compound & space group & case & theory & remark & result & experiment \\
\hline
orthorhombic Y-Ga-Sn compound Y$_4$Ga$_3$Sn & Pmm2 & - & r2SCAN & - & plasma frequency 2.86 eV; rms Fermi velocity 3.77 ×10⁵ m/s; resistivity times mean free path 24.5 ×10⁻¹⁶ Ω m²; lowest plasma frequency 1.96 eV; highest plasma frequency 3.71 eV; resistivity times mean free path along best axis 14.7 ×10⁻¹⁶ Ω m² & - \\
triclinic C$_6$H$_{14}$N$_4$S$_2$ & P$\bar{1}$ & - & r2SCAN+rVV10 & - & elastic constant (C24) 1.9 GPa; elastic constant (C25) -1.9 GPa; elastic constant (C26) 2.3 GPa; elastic constant (C34) 5.0 GPa; elastic constant (C35) -1.9 GPa; elastic constant (C36) -1.9 GPa & - \\
Ti4VCo3 & Pmmm & - & r2SCAN & - & states at the Fermi level per eV per atom of its element (Ti 3d) 0.79; states at the Fermi level per eV per atom of its element (V 3d) 0.75; states at the Fermi level per eV per atom of its element (Co 3d) 0.20 & - \\
tetragonal YRu$_2$GeSi & I4mm & - & r2SCAN & - & calculated band gap 0.0 eV & - \\
orthorhombic Sn$_2$OFBr(110) & Cmme & 5.1 Å thick film & HISS & - & calculated band gap 3.8 eV & - \\
SrSnV2O8 & C2/c & - & r2SCAN & - & static dielectric constant 9 & - \\
ussingite (Na$_2$AlSi$_3$O$_8$(OH)) & - & temperature: 300 K & r2SCAN & - & lattice thermal conductivity within one 100 nm grain (a) 2.1 W/(m K); lattice thermal conductivity within one 100 nm grain (b) 2.0 W/(m K); lattice thermal conductivity within one 100 nm grain (c) 1.8 W/(m K) & - \\
zinc-blende SiGe & - & fluorine–carbon complex (F$_{i}$–C$_{Si}$), ordered alloy & r2SCAN & C_Si–F_i(+1) can rearrange into a lower defect; the host may rearrange around C_Si–F_i(0) & metastable transition level above valence band (+1/0) 0.49 eV & - \\
monoclinic Ta-Cu-Ag-Al compound Ta$_4$CuAgAl$_6$ & C2/m & - & r2SCAN+rVV10 & - & formation energy -0.2 eV/atom & - \\
orthorhombic bismuth chromite & Pnma & - & r2SCAN+U & - & density 8.80 g/cm³; energy above competing phases 20 meV/atom & BiCrO3 (perovskite, C2/c): density = 8.715 g/cm³ (from unit-cell volume) \\
orthorhombic magnesium mercury sulfide Mg$_3$HgS$_4$ & Pmn2$_1$ & mercury-on-sulfur antisite, Wyck. 2a, frac. coords. 0 0.84 0.11, most defect-favoring growth limit & r2SCAN with HSE06 band edges & further charges may be stable & formation energy with Fermi level at valence band top (charge -4) 16.36 eV & - \\
orthorhombic vanadium iron boride VFe$_2$B$_4$ & Immm & - & r2SCAN, from the optical spectrum & - & plasma energy of the free electrons 2.60 eV & - \\
hexagonal magnesium nickel germanide MgNi$_2$Ge & P6$_3$/mmc & - & r2SCAN & - & shear modulus 64.6 GPa; Young's modulus 161 GPa; Poisson ratio 0.25; density 6.48 g/cm³; hydrostatic bulk modulus 98.7 GPa; universal anisotropy index 0.31 & - \\
orthorhombic rubidium platinum sulfide Rb$_2$PtS$_2$ & Immm & - & HSE06 & - & electronic permittivity 4.77; refractive index 2.18; birefringence 0.726; reflectance below the gap 0.138; electronic polarisability 17.1 Å³ per formula unit & - \\
orthorhombic KVHFBr$_2$ & Pmmm & - & optB88-vdW & - & density of states within about 0.2 eV of the Fermi level 0.500 states/eV per atom; spin polarisation near the Fermi level 100 %; largest spin moment on one atom 1.890 μB & - \\
tetragonal Sc-Zr-Zn compound Sc$_4$ZrZn$_5$ & P4/mmm & - & PET-OMAD-S (machine-learned potential) & - & bulk modulus 81 GPa & - \\
cubic boron arsenide & F$\bar{4}$3m & vacancy–beryllium complex (V$_{As}$–Be$_{B}$) & HSE06 & Be_B–v_As(-1) can rearrange into a lower defect; Be_B–v_As can rearrange into a lower defect; v_As(0) can rearrange into a lower defect & binding energy (positive if they attract) (Be_B(-1) + v_As(0) → Be_B–v_As(-1)) 1.21 eV & - \\
tetragonal scandium tantalum carbide ScTaC$_2$ & I4$_1$/amd & - & r2SCAN & - & shear modulus 193 GPa; Young's modulus 460 GPa & - \\
monoclinic barium magnesium tin silicide Ba$_2$Mg$_6$SnSi$_2$ & Cm & - & r2SCAN & - & formation energy -0.3 eV/atom & - \\
orthorhombic silver mercury fluoride Ag$_2$HgF$_4$ & Imma & - & r2SCAN & - & nearest neighbours (Hg–F) 2.21 Å; nearest neighbours (Ag–F) 2.31 Å & - \\
monoclinic MnC2O4·2H2O & - & - & r2SCAN+U+rVV10 & - & distance to the next valence band of its spin 0.00 eV & - \\
tetragonal Nb-Ir-In compound Nb$_4$Ir$_5$In & P4/mmm & 193Ir Mössbauer effect & r2SCAN & - & mean isomer shift against Ir metal 0.79 mm/s & - \\
monoclinic C$_4$H$_4$O$_4$Br$_2$ & C2/c & - & r2SCAN+rVV10 shifted to the HSE06 gap & - & onset of direct absorption at 1 per μm 5.30 eV; calculated onset above band gap 0.22 eV; onset of direct absorption at 10 per μm 5.68 eV; direct absorption at 589 nm 0.00 per μm; efficiency of an ideal solar cell 0.5 μm thick by direct absorption 0.0 % & - \\
monoclinic Ti$_2$VO$_2$(PO$_4$)$_2$ & P2$_1$/c & - & r2SCAN+U & - & Curie Weiss temperature 0.15 K & - \\